Computed values

Crystal, Space group, System, Method, Result
Ta12V, R-3m, "neutral Ta vacancy (Vac(Ta)) (16-fold site), 52-atom host supercell", r2SCAN, average nearest-neighbor outward relaxation at the defect site 0.038 angstrom; largest displacement of a host atom 0.177 angstrom
Mg3GaN, Pm-3m, -, HSE06, magnetic moment 0.00 μ_B/atom